Computed values

- HfZn12 (I4/mmm, no. 139): DFT (r2SCAN) density of states at the Fermi level with spin-orbit coupling 0.24 per eV per atom, cohesive energy including spin-orbit coupling 1.93 eV/atom
- ordered Hg0.75Zn0.25S (P-43m, no. 215): DFT (PBEsol) lowest Γ-point phonon frequency excluding acoustic modes (imaginary reported as negative) 25.23 cm^-1
- GeS2 (I-42d), O on S's site: r²SCAN with HSE06 band edges (remark: further charges may be stable) trap level Et − Ev (+1/0) 0.11 eV, trap depth Ec − Et (+1/0) 3.59 eV
- rutile SnO2 (P42/mnm, no. 136), substitutional magnesium impurity at the tin site: PBE0 trap level Et − Ev (0/-1) 1.33 eV, trap level Et − Ev (-1/-2) 1.59 eV
- Lu on a ZnS (110) substrate: DFT (r2SCAN) γ_int -2.60 J/m^2
- TaO2 (P42/mnm, no. 136), fixed VO2 cell: DFT (r2SCAN) lowest Γ-point phonon frequency excluding acoustic modes (imaginary reported as negative) -256.5 cm^-1
- FeVTe4 (Pmn21, no. 31): r²SCAN+rVV10 DOS(EF) 0.38 per eV per atom
- LaSbAs2 (Cm): r²SCAN+rVV10 Vzz at the La nucleus 8.39 ×10²¹ V/m², La quadrupolar asymmetry parameter ηQ 0.30, magnitude of e²qQ/h at the La site 41.8 MHz, position of the highest-frequency peak in the lanthanum NQR spectrum 8.87 MHz, Vzz at the Sb nucleus -20.0 ×10²¹ V/m², Sb quadrupolar asymmetry parameter ηQ 0.49
- Hf2ZrS4Se2 (Cm, no. 8), 2D form, 1L nanosheet: HSE06+D3 cleaving energy 0.24 J/m^2
- FeNiS (P-3m1, no. 164): SOGGA (remark: doubtful: it includes the strain energy of another functional's geometry) formation energy per atom -0.21 eV/atom
- MgGa2TiO6 (R3, no. 146): DFT (r2SCAN) (remark: signs depend on the cell's orientation) piezoelectric matrix element d11 (strain-charge form) -5.2 pC/N, piezoelectric matrix element d14 (strain-charge form) 8.8 pC/N, piezoelectric matrix element d15 (strain-charge form) -0.8 pC/N, piezoelectric matrix element d22 (strain-charge form) -0.6 pC/N, piezoelectric matrix element d31 (strain-charge form) 0.3 pC/N, piezoelectric matrix element d33 (strain-charge form) 0.0 pC/N
- InSn3Sb (C2/m), element: Sn: r²SCAN+rVV10 range of ¹¹⁹Sn Mössbauer isomer shifts across sites 0.04 mm/s, ¹¹⁹Sn quadrupole splitting 1.09 mm/s